Simulation summary

Crystal, Space group, Theory, Remark, Result
Sr4Al6O16S, I-43m, DFT-r2SCAN, signs depend on the cell's orientation, d14 (SHG) -0.45 pm/V
VAg3S4, P-43m, DFT-r2SCAN, signs depend on the cell's orientation, d14 (SHG) 2.26 pm/V
Ga2Zn3Se6, R3, DFT-r2SCAN, signs depend on the cell's orientation, d33 (SHG) 39.2 pm/V; d31 (SHG) -11.3 pm/V; d11 (SHG) 5.08 pm/V; d22 (SHG) 0.06 pm/V
SrZnSnF6, P312, DFT-r2SCAN, signs depend on the cell's orientation, d22 (SHG) -0.57 pm/V
CdCu2SiTeS3, Cm, DFT-r2SCAN, signs depend on the cell's orientation, d31 (SHG) 30.2 pm/V; d11 (SHG) 19.4 pm/V; d33 (SHG) 18.3 pm/V; d13 (SHG) 14.1 pm/V; d12 (SHG) 5.27 pm/V; d32 (SHG) 2.15 pm/V
In2Ba2O5, Pmm2, DFT-r2SCAN, signs depend on the cell's orientation, d31 (SHG) -5.06 pm/V; d32 (SHG) -3.03 pm/V; d33 (SHG) 0.09 pm/V
beta-AgI, P63mc, DFT-r2SCAN, signs depend on the cell's orientation, d33 (SHG) 3.58 pm/V; d31 (SHG) -2.39 pm/V
BaGeTeO6, P312, DFT-r2SCAN, signs depend on the cell's orientation, d22 (SHG) -1.19 pm/V